DFT results

tetragonal BaSr3Ni2Bi2O12 (P-4m2, #115) / PET-OMAD-S (machine-learned potential) / volume of the unit cell 258.6 Å³ / number of formula units Z 1 / volume per atom 12.93 Å³
D022 VAl3 (I4/mmm, #139) / r2SCAN+rVV10 / cell volume V (8 atoms) 115.0 Å³
monoclinic ordered BeSi0.75Ge0.25AsP (Cm, #8) / GGA-PBE / volume of the unit cell (32 atoms) 587.5 Å³
naquite (FeSi) / PET-MAD-S 1.6+D3(BJ) (machine-learned potential) / unit-cell volume 84.37 Å³ / number of atoms in the cell 8
orthorhombic PbSnS2 (Pmc2_1, #26) / rev-vdW-DF2 / cell volume 214.7 Å³ / number of atoms in the cell 8
monoclinic LaHgHfAs3 (P2_1/m, #11) / MACE-MPA-0 (machine-learned potential) / cell volume (12 atoms) 282.9 Å³
tetragonal KBa4Sb3O (I4/mcm, #140) / SevenNet-0 (machine-learned potential) / cell volume 1343 Å³ / number of formula units Z 4
rhombohedral CaSnSe2 (R-3m, #166) / SevenNet-l3i5 (machine-learned potential) / unit cell volume (hexagonal axes, Z = 3) 335.9 Å³
langasite-type Ba3Fe3TaSi2O14 / r2SCAN+U / volume of the unit cell (Z = 1) 334.7 Å³
cubic Ag7Al (Fm-3m, #225) / SG4 / unit cell volume (Z = 4) 526.3 Å³
orthorhombic FeCo3B2 (Fmm2, #42) / GGA-PBEsol / conventional cell volume 203.4 Å³ / number of formula units Z 4
cubic TiO2 (Fd-3m, #227) / PET-OMAD-S (machine-learned potential) / unit cell volume 578.1 Å³ / number of formula units Z 8